Computed values

Task: estimate the r2SCAN result for Pd6ScSn (space group Fm-3m).
Answer: net magnetic moment 0.00 μB/formula unit

Q: What does r2SCAN give for Mo2O4Zn (space group Ima2)?
A: The total spin moment is 0.00 μB per formula unit.

Q: What does HSE06 give for O6Pa2Sr (space group C2/c)?
A: The net moment per formula unit is 0.00 μB.

Task: estimate the r²SCAN+U result for FeMg30NbO32 (space group P4/mmm) (remark: the magnetic order is undecided).
Answer: magnetic moment per formula unit 1.00 μB

Task: estimate the r²SCAN+rVV10 result for K2MnSnTe4 (space group I-42m).
Answer: total spin moment per formula unit 0.00 μB

Q: What does r2SCAN give for CrGeNb (space group P4/nmm)?
A: The magnetic moment is 0.00 μB per formula unit.

Q: What does r2SCAN give for Ir6Mg (space group R-3)?
A: The total spin moment is 0.00 μB per formula unit.

Task: estimate the r²SCAN+rVV10 result for C3Hf4N (space group R-3m).
Answer: magnetic moment per formula unit 0.00 μB

Task: estimate the r²SCAN+rVV10 result for CdTe2Zn (space group I-42d).
Answer: total spin moment per formula unit 0.00 μB

Q: What does r2SCAN give for MnPd2Sc (space group Fm-3m)?
A: The net magnetisation is 4.53 μB per formula unit.

Q: What does TASK give for Mn4AgAl5 (space group P4/mmm) (remark: another spin order may be lower)?
A: The magnetic moment is 12.56 μB per formula unit.

Task: estimate the r2SCAN result for NaMgPO4 (space group P21/c).
Answer: magnetic moment 0.00 μB per formula unit

Task: estimate the r2SCAN result for AlMn2Ni2 (space group I4/mmm).
Answer: net magnetisation 0.00 μB per formula unit

Q: What does HSE06 give for As3CsO8 (space group P-3)?
A: The total magnetic moment is 0.00 μB/formula unit.

Task: estimate the r2SCAN result for NbTaW2 (space group Fm-3m).
Answer: total magnetic moment 0.00 μB/formula unit

Q: What does r2SCAN give for Ag2PdBr6 (space group P-31c)?
A: The magnetic moment is 0.00 μB/formula unit.

Q: What does r²SCAN+rVV10 give for GeK2O6U (space group P4_2/m)?
A: The net magnetisation is 0.00 μB per formula unit.

Task: estimate the HSE06+D3(BJ) result for HfSe3TeV (space group P3m1) (remark: another spin order may be lower).
Answer: net moment per formula unit 1.11 μB

Q: What does r2SCAN give for Rb2TlSbO3 (space group P213)?
A: The magnetic moment is 0.00 μB per formula unit.

Q: What does r²SCAN+D4 give for IPtSe (space group P2/m)?
A: The total spin moment is 0.00 μB per formula unit.

Q: What does r²SCAN+rVV10 give for ScNiAs (space group F-43m)?
A: The total magnetic moment is 0.00 μB/formula unit.

Task: estimate the r2SCAN result for Ni15P6Rh5Sc3 (space group R3m).
Answer: magnetic moment 0.00 μB per formula unit

Task: estimate the r²SCAN+rVV10 result for stannic fluoride (space group I4/mmm).
Answer: total magnetic moment 0.00 μB/formula unit

Task: estimate the r2SCAN result for NiS6Ti3 (space group R-3).
Answer: total spin moment 0.28 μB/formula unit

Task: estimate the r2SCAN result for KScTe2 (space group I4/mcm).
Answer: net magnetisation 0.00 μB per formula unit

Q: What does LDA give for calcium manganese oxide (space group P6_3/mmc) (remark: not the ground state)?
A: The total magnetic moment per formula unit is 2.96 μB.

Q: What does HSE06 give for CrO6Pd2 (space group C2/m) (remark: another spin order may be lower)?
A: The net magnetic moment is 2.00 μB per formula unit.

Task: estimate the rVV10 result for CaC2-type potassium hyperoxide.
Answer: magnetic moment per formula unit 1.00 μB

Q: What does r²SCAN+U give for Ca3MnO4 (space group C2/m)?
A: The total magnetic moment is 0.00 μB per formula unit.

Q: What does PBEsol give for AlCo2Zr (space group Pm-3m) (remark: another spin order may be lower)?
A: The magnetic moment is 0.93 μB/formula unit.

Task: estimate the BLYP result for covellite CuS (space group P63/mmc).
Answer: magnetic moment 0.00 μB per formula unit

Task: estimate the HSE06 result for O36Sr11Tl2Zn23 (space group P1).
Answer: magnetic moment 0.00 μB/formula unit